First-principles data

Calculations on Cd4S2TeSe in I-4m2 with DFT-r2SCAN yield a formation energy per atom of -0.59 eV per atom.
Calculations on Sn5Rh3Tb2 in Cmc2_1 with DFT-r2SCAN yield a formation energy per atom of -0.77 eV per atom.
With DFT-r2SCAN, we obtain for Na2HAt in P4/nmm a formation energy per atom of -0.76 eV per atom.
With mBEEF, we obtain for SnCaK4Se2Te2 in Pm a formation energy per atom of -1.15 eV per atom.
With DFT-HSE06, we obtain for AuSbSn in P4/nmm a formation energy per atom of 0.12 eV per atom.
With DFT-PBEsol, we obtain for Ti2PbCaO6 in Amm2 a formation energy per atom of -2.82 eV per atom.
With rev-vdW-DF2, we obtain for Nb2ZrSi3Ge3 in C2 (remark: doubtful: it includes the strain energy of another functional's geometry) a formation energy per atom of -0.48 eV per atom.
Calculations on C12H15N3S2 in Cc with r2SCAN+rVV10 yield a formation energy per atom of -0.03 eV per atom.
Calculations on Zn4RhLa in F-43m with DFT-r2SCAN yield a formation energy per atom of -0.39 eV per atom.
Calculations on In6GdLa in P4/mmm with DFT-r2SCAN yield a formation energy per atom of -0.56 eV per atom.
With DFT-PBEsol, we obtain for NbAgRb2O4 in I-4 a formation energy per atom of -1.84 eV per atom.
With DFT-HSE06, we obtain for AlInTe3 in P2_1/m a formation energy per atom of -0.46 eV per atom.